Simulation summary

[DFT-PBEsol] BaSiF6 (space group Fm-3m): conventional cell volume (32 atoms) = 620.6 Å³